{"compound": "K4PdPtAs4", "space_group": "C2/m", "method": "the study of doping limits (r²SCAN+rVV10, against HSE06's band edges)", "p-type doping limit above the VBM [eV]": -0.84, "upper limit of the Fermi level under n-type doping, measured down from the CBM [eV]": -0.19}
{"compound": "LiLa₄Cu₃O₄Se₄", "space_group": "P4̄2m, tetragonal", "method": "the study of doping limits (r²SCAN, against HSE06's band edges)", "p-type doping limit above the VBM [eV]": -0.75, "upper limit of the Fermi level under n-type doping, measured down from the CBM [eV]": 2.00}